Simulation summary

Q: What does r2SCAN meta-GGA give for Ti₄NbAl₃ [#123]?
A: The interband ε2 (3 eV) is 18 and the interband ε2 (5 eV) is 8.3.

Q: What does r2SCAN meta-GGA give for Sc3Pd2Al4 [C2/m]?
A: The interband ε2 (0.5 eV) is 53, the interband ε2 (0.75 eV) is 52, the interband ε2 (1 eV) is 47, the interband ε2 (1.25 eV) is 29, the interband ε2 (1.5 eV) is 24 and the interband ε2 (2 eV) is 14.

Task: estimate the r2SCAN meta-GGA result for MgCo₂Al₉ [#191].
Answer: interband ε2 (3 eV) 24 and interband ε2 (5 eV) 5.4

Q: What does r2SCAN meta-GGA give for Ag₅S₂F [#8]?
A: The interband ε2 (0.5 eV) is 1.4, the interband ε2 (0.75 eV) is 4.8, the interband ε2 (1 eV) is 8.0, the interband ε2 (1.25 eV) is 8.7, the interband ε2 (1.5 eV) is 7.3 and the interband ε2 (2 eV) is 7.2.

Task: estimate the r2SCAN meta-GGA result for PrPd₂Ga [#62].
Answer: interband ε2 (0.5 eV) 69, interband ε2 (0.75 eV) 42, interband ε2 (1 eV) 33, interband ε2 (1.25 eV) 23, interband ε2 (1.5 eV) 27 and interband ε2 (2 eV) 17

Q: What does r2SCAN meta-GGA give for CuAu₈Sn₂ [#71]?
A: The interband ε2 (3 eV) is 8.0 and the interband ε2 (5 eV) is 5.1.

Q: What does r2SCAN meta-GGA give for Sr₃Pd₄In₂ [#12]?
A: The interband ε2 (3 eV) is 5.7 and the interband ε2 (5 eV) is 3.7.

Task: estimate the r2SCAN meta-GGA result for Rh₂NbGe [#139].
Answer: interband ε2 (0.5 eV) 32, interband ε2 (0.75 eV) 33, interband ε2 (1 eV) 38, interband ε2 (1.25 eV) 27, interband ε2 (1.5 eV) 28 and interband ε2 (2 eV) 24

Task: estimate the r2SCAN meta-GGA result for InCr₄S₈ [#216].
Answer: interband ε2 (0.5 eV) 10, interband ε2 (0.75 eV) 5.3, interband ε2 (1 eV) 2.2, interband ε2 (1.25 eV) 3.1, interband ε2 (1.5 eV) 3.0 and interband ε2 (2 eV) 4.1

Q: What does r2SCAN meta-GGA give for Nd₂Ni₂Cd [#127]?
A: The interband ε2 (3 eV) is 11 and the interband ε2 (5 eV) is 5.6.

Task: estimate the r2SCAN meta-GGA result for La6CO5 [C2/m].
Answer: interband ε2 (3 eV) 1.9 and interband ε2 (5 eV) 1.7

Task: estimate the r2SCAN meta-GGA result for Ba3Cu2Ge4 [C2/m].
Answer: interband ε2 (0.5 eV) 25, interband ε2 (0.75 eV) 23, interband ε2 (1 eV) 14, interband ε2 (1.25 eV) 15, interband ε2 (1.5 eV) 14 and interband ε2 (2 eV) 9.4

Task: estimate the r2SCAN meta-GGA result for Pd₂Au₃Bi₄ [#12].
Answer: interband ε2 (3 eV) 16 and interband ε2 (5 eV) 7.2

Q: What does r2SCAN meta-GGA give for TiCd [#129]?
A: The interband ε2 (3 eV) is 20 and the interband ε2 (5 eV) is 5.1.

Task: estimate the r2SCAN meta-GGA result for LaYNi₂ [#26].
Answer: interband ε2 (3 eV) 13 and interband ε2 (5 eV) 5.9

Q: What does r2SCAN meta-GGA give for SrRhBN [#129]?
A: The interband ε2 (0.5 eV) is 6.8, the interband ε2 (0.75 eV) is 12, the interband ε2 (1 eV) is 12, the interband ε2 (1.25 eV) is 7.2, the interband ε2 (1.5 eV) is 7.6 and the interband ε2 (2 eV) is 8.2.

Q: What does r2SCAN meta-GGA give for NbAl₁₀ [#227]?
A: The interband ε2 (0.5 eV) is 76, the interband ε2 (0.75 eV) is 65, the interband ε2 (1 eV) is 68, the interband ε2 (1.25 eV) is 66, the interband ε2 (1.5 eV) is 50 and the interband ε2 (2 eV) is 33.

Q: What does r2SCAN meta-GGA give for TiVRuSn [#216]?
A: The interband ε2 (3 eV) is 31 and the interband ε2 (5 eV) is 11.

Q: What does r2SCAN meta-GGA give for U2N2S [P-3m1]?
A: The interband ε2 (3 eV) is 4.7 and the interband ε2 (5 eV) is 7.0.

Task: estimate the r2SCAN meta-GGA result for La₂Mg₃Zn [#166].
Answer: interband ε2 (0.5 eV) 76, interband ε2 (0.75 eV) 70, interband ε2 (1 eV) 54, interband ε2 (1.25 eV) 35, interband ε2 (1.5 eV) 30 and interband ε2 (2 eV) 19

Q: What does r2SCAN meta-GGA give for TiTa4Mo [C2/m]?
A: The interband ε2 (3 eV) is 18 and the interband ε2 (5 eV) is 16.

Task: estimate the r2SCAN meta-GGA result for La₂Zn₃ [#43].
Answer: interband ε2 (3 eV) 7.9 and interband ε2 (5 eV) 7.2

Task: estimate the r2SCAN meta-GGA result for Ba2ScSnO6 [Fm-3m].
Answer: interband ε2 (0.5 eV) 4.2, interband ε2 (0.75 eV) 0.77, interband ε2 (1 eV) 0.48, interband ε2 (1.25 eV) 0.76, interband ε2 (1.5 eV) 0.83 and interband ε2 (2 eV) 0.08

Q: What does r2SCAN meta-GGA give for La₅Pb₃I [#193]?
A: The interband ε2 (0.5 eV) is 19, the interband ε2 (0.75 eV) is 20, the interband ε2 (1 eV) is 26, the interband ε2 (1.25 eV) is 20, the interband ε2 (1.5 eV) is 17 and the interband ε2 (2 eV) is 17.

Q: What does r2SCAN meta-GGA give for K₃Hg₄ [#71]?
A: The interband ε2 (3 eV) is 5.3 and the interband ε2 (5 eV) is 2.5.

Task: estimate the r2SCAN meta-GGA result for MgV₂Rh₃ [#123].
Answer: interband ε2 (3 eV) 22 and interband ε2 (5 eV) 8.8

Q: What does r2SCAN meta-GGA give for Hf₃Mo₃As₂P [#189]?
A: The interband ε2 (3 eV) is 23 and the interband ε2 (5 eV) is 11.

Task: estimate the r2SCAN meta-GGA result for BaPt₃Ga₂ [#191].
Answer: interband ε2 (3 eV) 5.6 and interband ε2 (5 eV) 6.2

Q: What does r2SCAN meta-GGA give for Au₈Ga [#139]?
A: The interband ε2 (3 eV) is 8.4 and the interband ε2 (5 eV) is 5.0.

Q: What does r2SCAN+rVV10 give for Y₆Ge₂BiTe₃ [#12]?
A: The interband ε2 (3 eV) is 9.1 and the interband ε2 (5 eV) is 10.

Q: What does r2SCAN meta-GGA give for Y2NiRu [Fm-3m]?
A: The interband ε2 (0.5 eV) is 74, the interband ε2 (0.75 eV) is 60, the interband ε2 (1 eV) is 47, the interband ε2 (1.25 eV) is 27, the interband ε2 (1.5 eV) is 17 and the interband ε2 (2 eV) is 12.

Q: What does r2SCAN meta-GGA give for Y₂AuGa [#11]?
A: The interband ε2 (3 eV) is 6.1 and the interband ε2 (5 eV) is 8.6.